Simulation summary

DFT (r2SCAN) predicts that Pr5Co19B6 (P6/mmm) (remark: not an altermagnet) has a spin polarisation of the current along its most favourable direction of 0.00 %, a maximal altermagnetic spin-splitting energy of 0.00 eV and a mean altermagnetic band splitting of 0.000 eV. DFT (r2SCAN) predicts that Ag1 Al1 Zn14 (Amm2, No. 38) has an elastic stiffness C11 of 53.5 GPa, an elastic stiffness C12 of 68.8 GPa, an elastic stiffness C13 of 65.2 GPa, an elastic stiffness C22 of 193 GPa, an elastic stiffness C23 of 58.8 GPa and an elastic stiffness C33 of 190 GPa. DFT (r2SCAN) gives Ba1 H6 Rb1 Rh1 (F-43m, No. 216) an energy offset between the first and second valence bands of 0.00 eV. DFT (r2SCAN) gives O1 Sc3 Zn3 (Fd-3m, No. 227) a spectral position of the reflectivity minimum of 410 nm and a minimum reflectance of the dip of 36 %. r2SCAN+U+rVV10 gives Cl5 Hg1 Ni1 (C2/c, No. 15) an effective mass of holes in a direction inclined at 6° to [101] of 2.5 mₑ, a hole effective mass along the b axis of 8.4 mₑ and an effective mass of holes in a direction inclined at 8° to [10−1] of 10 mₑ. DFT (r2SCAN) gives Ba6 Ir1 Sr8 (R-3, No. 148) a magnetization M of 0.04 μB/atom. DFT (LDA) predicts that Mg2Nb2O7 (C2/m) has an electron effective mass of 1.76 mₑ. DD-RSH-CAM predicts that a Si-on-B antisite in B2 Ca1 O6 Si1 (R-3, No. 148) has a (+1/−1) transition level above the valence band of 7.41 eV and a (+1/−1) transition level below the conduction band of 2.85 eV. r2SCAN+rVV10 gives Cl5 O1 Rb2 Ta1 (I4mm, No. 107) an electron density-of-states effective mass of 3.4 mₑ, an effective density of states in the conduction band at room temperature of 1.6e+20 cm^-3, an energy difference between the first and second conduction bands of 1.52 eV, a valence-band hole effective mass of 2.4 mₑ, a hole DOS mass mdh of 4.6 mₑ and a hole effective density of states (Nv) at room temperature of 2.5e+20 cm^-3. DFT (r2SCAN) predicts that the (010) face of Mo1 O5 V1 (Cm, No. 8) (film 3.7 angstroms in thickness) has an E_vac − E_CBM of 5.08 eV. r2SCAN with HSE06 band edges predicts that a La vacancy in Cu1 Hf2 La1 N4 (Cmcm, No. 63) (μi fixed by the host's decomposition phases) has a formation energy at the VBM for charge state +1 of 3.76 eV, a formation energy at the VBM for charge state -2 of 4.32 eV and a formation energy at the VBM for charge state -3 of 4.99 eV. DFT (r2SCAN) predicts that Cs2 Ni3 S4 (Fmmm, No. 69) has an elastic stiffness C11 of 77.5 GPa, an elastic stiffness C12 of 31.9 GPa, an elastic stiffness C13 of 13.1 GPa, an elastic stiffness C22 of 76.7 GPa, an elastic stiffness C23 of 10.3 GPa and an elastic stiffness C33 of 20.4 GPa. DFT (r2SCAN) gives Au1 Mg4 Pt2 Rh1 (R-3m, No. 166) an average Bader volume of Mg of 5.2 Å3, an average Bader volume of Rh of 23.6 Å3, an average Bader volume of Pt of 27.6 Å3 and an average Bader volume of Au of 25.8 Å3. r2SCAN+rVV10 with HSE06 band edges gives the H interstitial in defect chalcopyrite CdAl2Te4 a (+1/−1) transition level above the valence band of 1.20 eV and a (+1/−1) transition level below the conduction band of 1.37 eV. DFT-PBEsol predicts that a substitutional Cl impurity at the O site (4-fold site) in hexagonal Gd2O3 (P-3m1, No. 164) (1 out of 18) has a lattice parameter along the a axis of 3.756 angstrom, a cell length c of 5.907 angstrom, an average distance from the impurity site to the 4 nearest atoms of 2.586 angstrom and a volumetric strain based on volume per atom of 4.213 %. r2SCAN+U gives MnVP2O7 (C2) an upper limit of the phonon spectrum of 1216 cm-1, a maximum ωLO(Γ) of 1206 cm-1, a centroid of the phonon DOS of 486 cm-1, a Debye temp. (from avg. phonon frequency) of 932 K, a largest gap in the phonon spectrum of 205 cm-1 and an E_ZPE of 90.4 meV atom⁻¹. DFT (r2SCAN) gives Ag1 O4 Te1 (P21/c, No. 14) (evaluated at temperature T = 600 K) a κL along a in a single 100 nm grain of 2.8 W/(m K), a single-grain lattice thermal conductivity κl (b axis, 100 nm grain) of 4.5 W/(m K) and a lattice contribution to the thermal conductivity along c within one grain of size 100 nm of 6.3 W/(m K). r2SCAN+D3(BJ) predicts that a two-dimensional (2D) nanosheet of Bi1 Sb1 Se1 Te2 (R-3m, No. 166) (2 layers thick) has a cleavage energy Ecl of 0.32 J/m^2. r2SCAN+rVV10 predicts that Bi4 Ca3 In2 (Pnnm, No. 58) has a principal EFG component Vzz at the In site of -4.90 ×10²¹ V/m², an electric field gradient asymmetry η at the indium nucleus of 0.48, a magnitude of CQ(In) of 91.4 MHz and a highest NQR transition frequency for In of 14.9 MHz. DFT (r2SCAN) gives Al4 Ba2 Pd1 Si3 (P-4m2, No. 115) an ε2 at 3 eV excluding the intraband (Drude) term of 16 and an ε2 at 5 eV excluding the intraband (Drude) term of 7.5. BLYP predicts that Al1 In4 P1 Sb4 (R3m, No. 160) (in the unit cell of Ga4AlPSb4) has a DOS near EF (about ±0.2 eV) of 0.030 states/eV per atom. HSE06+SOC predicts that the In0.4375Al0.5625As0.4375P0.5625–In0.3125Ga0.6875As heterointerface, strained to GaAs (001) has a valence band offset ΔEv (positive if lower in the second layer) of -0.629 eV, a calculated energy gap of the first layer of 2.004 eV and a calculated energy gap of the second layer of 0.878 eV. DFT (r2SCAN) predicts that Ag4 Al1 Sn3 Sr2 (P-4m2, No. 115) has an ε2 at 0.5 eV excluding the intraband (Drude) term of 56, an ε2 at 0.75 eV excluding the intraband (Drude) term of 35, an ε2 at 1 eV excluding the intraband (Drude) term of 21, an ε2 at 1.25 eV excluding the intraband (Drude) term of 18, an ε2 at 1.5 eV excluding the intraband (Drude) term of 16 and an ε2 at 2 eV excluding the intraband (Drude) term of 8.9. DFT (r2SCAN) gives La3BeScS7 (P63) (at 600 K) a phonon thermal conductivity of 1.2 W/(m K), an isotopically pure κph of 1.2 W/(m K), a lattice thermal conductivity at a grain size of 100 nm of 1.0 W/(m K), a lattice thermal diffusivity of 0.71 mm²/s, a constant-volume heat capacity of 1.74 MJ/(m³ K) and a heat-capacity-weighted anharmonic linewidth-to-frequency ratio in percent of 4.3.